DFT results

| crystal | theory | remark | result |
|---|---|---|---|
| half-Heusler TiIrAs | r²SCAN | - | rms displacement along one axis at 298 K (Ti) 0.062 Å; rms displacement along one axis at 298 K (Ir) 0.060 Å; rms displacement along one axis at 298 K (As) 0.064 Å |
| rhodium silicide–silicon(110) interface, with segregated Pt | r2SCAN with HSE06 band edges | this method failed its lab check | electron barrier 0.67 eV; hole barrier 0.45 eV |